First-principles data

1. Pt8NiPd (P4/m), -1.6% biaxial strain in the (001) plane: DFT (PBEsol) average volume per atom 14.4 A^3/atom
2. Ag2Co2GeO6 (C2/m): r2SCAN+U energy above the convex hull 69 meV per atom, density 6.79 g/cm^3
3. Ca<sub>0.75</sub>Ni<sub>0.25</sub>Nb<sub>2</sub>O<sub>6</sub> (#60), random solid solution: r2SCAN+U ΔH<sub>mix</sub> 13.2 meV per atom, alloy interaction parameter 0.634 eV per shared site, net spin magnetic moment per atom 0.06 Bohr magnetons per atom, density 4.89 g/cm^3, deviation from Vegard's law, (V − V<sub>Vegard</sub>)/V<sub>Vegard</sub> 0.7 %
4. B2 FeCo (Pm-3m): r2SCAN meta-GGA Bader volume averaged over Fe sites 10.9 Å³, Bader volume averaged over Co sites 11.9 Å³
5. trigonal Rb<sub>3</sub>Ho(AsO<sub>4</sub>)<sub>2</sub> (#164): r2SCAN meta-GGA (remark: 4f levels left out) energy above the convex hull 0.0 meV per atom, density 4.83 g/cm^3
6. PtSe (P42/mbc): HSE06 hybrid DFT average volume per atom 19.7 A^3/atom
7. rhombohedral BaSr<sub>2</sub>(PO<sub>4</sub>)<sub>2</sub> (#166): G0W0 with the Bethe-Salpeter equation (from r2SCAN) (remark: estimated for the indirect exciton, with the direct one at 7.96 eV) calculated G0W0+BSE optical gap 7.78 eV
8. VWIrPt (Pmmm): r2SCAN meta-GGA density of states at the Fermi energy including spin-orbit interaction 0.51 per eV per atom, E<sub>coh</sub> (SOC) 6.37 eV atom⁻¹
9. Hf<sub>0.75</sub>Zr<sub>0.25</sub> (#194), random solid solution: r2SCAN meta-GGA average first-neighbour Zr–Zr interatomic distance 3.19 Å, average nearest-neighbor distance d(Zr–Hf) 3.18 Å, average first-neighbour Hf–Hf interatomic distance 3.17 Å
10. rhombohedral BiScSe<sub>3</sub> (#160), n-type conduction: r2SCAN + SOC (remark: The undoped crystal's own electrons and holes change the coefficient by 10 μV/K or more up to 10¹⁸ per cm³ at 600 K and up to 10¹⁹ at 900 K, and the second set's often at heavier doping and lower temperature too. Those values hang on the gap, and on giving electrons and holes the same relaxation time. r2SCAN usually makes a gap too narrow. HSE06 gives these bands a gap of 0.65 eV) (S²σ/τ)_max at T = 300 K subject to abs(S) ≥ 100 μV/K 2.3 ×10¹⁰ W/(m K² s)
11. MnTe2S6 (C2/m): r2SCAN+rVV10 Pugh ratio (K/G) 2.77, compressional wave velocity 3.25 km s⁻¹, v<sub>t</sub> 1.60 km s⁻¹, Debye velocity 1.80 km s⁻¹, Θ<sub>D</sub> 188 K, minimum phonon thermal conductivity 0.44 W/(m K)
12. rhombohedral GaInO<sub>3</sub> (#160): DFT (PBEsol) average electron effective mass 0.12 m_e
13. rhombohedral Na<sub>2</sub>GeTeO<sub>6</sub> (#148), using the Na<sub>2</sub>TiTeO<sub>6</sub> cell parameters: MACE-MPA-0 (machine-learned potential) (remark: without LO-TO splitting) highest-frequency Γ mode without LO–TO splitting 674 cm⁻¹
14. rhombohedral Y<sub>3</sub>Pt<sub>8</sub>In (#160): r2SCAN meta-GGA ρλ along the worst axis 20.1 ×10⁻¹⁶ Ω m²
15. monoclinic Mg<sub>3</sub>NiO<sub>4</sub> (#8): r2SCANh E<sub>form</sub> -2.40 eV atom⁻¹
16. triclinic C<sub>12</sub>H<sub>8</sub>ClNO<sub>2</sub>S<sub>2</sub> (#2): r2SCAN+rVV10 hole effective mass along the b axis 3.4 m_e, hole effective mass at 15° from [10−1] 37 m_e
17. orthorhombic In<sub>3</sub>N<sub>2</sub>P (#36): HSE06 hybrid DFT density 6.109 g/cm^3, average nearest-neighbor distance ⟨d<sub>NN</sub>⟩ 2.232 Å, unit-cell edge length a 11.24 Å, length of lattice vector b 6.454 Å, c 6.048 Å, mean first-shell distance at the In site 2.175 Å
18. hexagonal yttrium palladium bismuthide (YPdBi) (#186): r2SCAN meta-GGA electronic DOS at the Fermi energy 0.076 per eV per atom
19. europium stannate pyrochlore: r2SCAN meta-GGA one-dimensional r.m.s. amplitude of vibration of europium atoms at 0 K 0.031 Å, one-dimensional r.m.s. amplitude of vibration of tin atoms at 0 K 0.029 Å, one-dimensional r.m.s. amplitude of vibration of oxygen atoms at 0 K 0.055 Å
20. B4 zinc oxide, defect pair of a substitutional N impurity at the O site and a native Zn interstitial (N<sub>O</sub>–Zn<sub>i</sub>): HSE06 hybrid DFT (remark: shallow levels aren't counted) highest thermodynamically stable charge state 2 e, min. stable charge state 1 e
21. tetragonal Pd<sub>4</sub>Au<sub>3</sub>Ga (#139): r2SCAN meta-GGA mean atoms-in-molecules (AIM) charge on Pd -0.06 e, mean atoms-in-molecules (AIM) charge on Au -0.17 e, mean atoms-in-molecules (AIM) charge on Ga 0.74 e
22. cubic Cd<sub>4</sub>Te<sub>3</sub>S (#215): B3PW91 calculated band gap 1.66 eV
23. trigonal La<sub>3</sub>Cu<sub>2</sub>Zn<sub>2</sub>As<sub>4</sub> (#164): r2SCAN meta-GGA lanthanum 5d occupation number per atom 2.3, occupied La 5d band center relative to the Fermi level -2.56 eV, lanthanum 4f occupation number per atom 0.2, occupied La 4f band center relative to the Fermi level -2.37 eV, copper 3d occupation number per atom 9.7, occupied Cu 3d band center relative to the Fermi level -3.60 eV
24. orthorhombic SrCaGe (100) covered by cubic antiperovskite Ca<sub>3</sub>PN (100): r2SCAN+rVV10 with HSE06 band edges valence band discontinuity ΔE<sub>v</sub> (positive if higher in Ca<sub>3</sub>PN) -0.72 eV, conduction band discontinuity ΔE<sub>c</sub> (positive if higher in Ca<sub>3</sub>PN) 0.04 eV
25. orthorhombic NbRhSi (#62): r2SCAN + SOC (remark: The undoped crystal's own electrons and holes change the coefficient by 10 μV/K or more up to 10²¹ per cm³ at 300 K, up to 10²¹ at 600 K and up to 10²¹ at 900 K, and the second set's often at heavier doping and lower temperature too. Those values hang on the overlap, and on giving electrons and holes the same relaxation time. HSE06 gives these bands no gap) thermopower S (undoped, T = 300 K) 11 uV/K, thermopower S (undoped, T = 600 K) 10 uV/K, thermopower S (undoped, T = 900 K) 6 uV/K
26. Ir3Zn2Si (Cmmm): r2SCAN meta-GGA Ir–Si nearest-neighbor distance 2.50 Å, Ir–Zn nearest-neighbor distance 2.55 Å
27. tetragonal YPd<sub>3</sub>Au<sub>4</sub> (#139): r2SCAN meta-GGA E<sub>form</sub> -0.45 eV atom⁻¹
28. (1 0 0) orthorhombic BaCaSi surface (#62), d<sub>slab</sub> = 16.9 Å: HISS+SOC surface IP 3.88 eV
29. cubic AuBi<sub>2</sub> (#225): r2SCAN+rVV10 Au–Bi nearest-neighbor distance 3.03 Å
30. rhombohedral Ga<sub>2</sub>Al<sub>2</sub>BP<sub>5</sub> (#160): GFN1-xTB (tight binding) (remark: without LO-TO splitting) highest-frequency Γ mode without LO–TO splitting 640 cm⁻¹
31. CaIn3 (P63/mmc), neutral B interstitial, 24-atom cell, Ca-rich: DFT (PBEsol) E<sub>f</sub> 2.05 eV
32. orthorhombic Ba<sub>3</sub>Ga<sub>2</sub>Al<sub>3</sub> (#63): r2SCAN meta-GGA lightness in the CIE L*a*b* color space 75, CIELAB a* (+ red, − green) -1, color parameter b* -2, C* (CIELAB color) 2